First-principles data

Ta6NbMo5 in Cmmm
functional: r2SCAN
interband imaginary permittivity ε″ at 3 eV: 20
interband imaginary permittivity ε″ at 5 eV: 19

Hf₄TiC₅ in I4/m
functional: r2SCAN
interband imaginary permittivity ε″ at 3 eV: 12
interband imaginary permittivity ε″ at 5 eV: 8.4

CrIrPt2 in P4/mmm
functional: r2SCAN
interband imaginary permittivity ε″ at 3 eV: 24
interband imaginary permittivity ε″ at 5 eV: 6.4

Ba₂Sr₂Zn₃Si₅ in P-6m2
functional: r2SCAN
interband imaginary permittivity ε″ at 3 eV: 11
interband imaginary permittivity ε″ at 5 eV: 7.5

NbRh in Pmma
functional: r2SCAN
interband imaginary permittivity ε″ at 0.5 eV: 59
interband imaginary permittivity ε″ at 0.75 eV: 42
interband imaginary permittivity ε″ at 1 eV: 47
interband imaginary permittivity ε″ at 1.25 eV: 42
interband imaginary permittivity ε″ at 1.5 eV: 30
interband imaginary permittivity ε″ at 2 eV: 26

ZnAs in Imm2
functional: r2SCAN
interband imaginary permittivity ε″ at 0.5 eV: 9.6
interband imaginary permittivity ε″ at 0.75 eV: 10
interband imaginary permittivity ε″ at 1 eV: 6.9
interband imaginary permittivity ε″ at 1.25 eV: 5.0
interband imaginary permittivity ε″ at 1.5 eV: 4.8
interband imaginary permittivity ε″ at 2 eV: 3.9

SrCu₂Ag₃ in P6/mmm
functional: r2SCAN
interband imaginary permittivity ε″ at 0.5 eV: 42
interband imaginary permittivity ε″ at 0.75 eV: 20
interband imaginary permittivity ε″ at 1 eV: 17
interband imaginary permittivity ε″ at 1.25 eV: 17
interband imaginary permittivity ε″ at 1.5 eV: 16
interband imaginary permittivity ε″ at 2 eV: 5.4

MgMnGe in P4/nmm
functional: r2SCAN
interband imaginary permittivity ε″ at 0.5 eV: 7.6
interband imaginary permittivity ε″ at 0.75 eV: 7.9
interband imaginary permittivity ε″ at 1 eV: 12
interband imaginary permittivity ε″ at 1.25 eV: 12
interband imaginary permittivity ε″ at 1.5 eV: 16
interband imaginary permittivity ε″ at 2 eV: 19

FeNi₂ in I4₁/amd
functional: r2SCAN
interband imaginary permittivity ε″ at 0.5 eV: 25
interband imaginary permittivity ε″ at 0.75 eV: 27
interband imaginary permittivity ε″ at 1 eV: 30
interband imaginary permittivity ε″ at 1.25 eV: 26
interband imaginary permittivity ε″ at 1.5 eV: 26
interband imaginary permittivity ε″ at 2 eV: 30

YbPt₂ in Fd-3m
functional: r2SCAN
interband imaginary permittivity ε″ at 0.5 eV: 97
interband imaginary permittivity ε″ at 0.75 eV: 57
interband imaginary permittivity ε″ at 1 eV: 35
interband imaginary permittivity ε″ at 1.25 eV: 20
interband imaginary permittivity ε″ at 1.5 eV: 24
interband imaginary permittivity ε″ at 2 eV: 16

Pr₂Pt₃Si₅ in Ibam
functional: r2SCAN
interband imaginary permittivity ε″ at 3 eV: 15
interband imaginary permittivity ε″ at 5 eV: 9.4

TaNbGaC in P6₃mc
functional: r2SCAN
interband imaginary permittivity ε″ at 3 eV: 18
interband imaginary permittivity ε″ at 5 eV: 10

La₅AuS₄ in C2/m
functional: r2SCAN+rVV10
interband imaginary permittivity ε″ at 3 eV: 3.9
interband imaginary permittivity ε″ at 5 eV: 5.6

Y₄Bi₂AsS in P2/m
functional: r2SCAN+rVV10
interband imaginary permittivity ε″ at 0.5 eV: 1.6
interband imaginary permittivity ε″ at 0.75 eV: 1.9
interband imaginary permittivity ε″ at 1 eV: 5.6
interband imaginary permittivity ε″ at 1.25 eV: 6.4
interband imaginary permittivity ε″ at 1.5 eV: 8.3
interband imaginary permittivity ε″ at 2 eV: 8.1

MgTi4GaC2 in P-6m2
functional: r2SCAN
interband imaginary permittivity ε″ at 3 eV: 12
interband imaginary permittivity ε″ at 5 eV: 9.4

rock-salt SnSe in Fm-3m
functional: r2SCAN+rVV10
interband imaginary permittivity ε″ at 0.5 eV: 21
interband imaginary permittivity ε″ at 0.75 eV: 18
interband imaginary permittivity ε″ at 1 eV: 21
interband imaginary permittivity ε″ at 1.25 eV: 25
interband imaginary permittivity ε″ at 1.5 eV: 30
interband imaginary permittivity ε″ at 2 eV: 41